First-principles data

SrPt3Rh4O12 (Im-3)
functional: r2SCAN meta-GGA
V/N: 11.0 Å³ per atom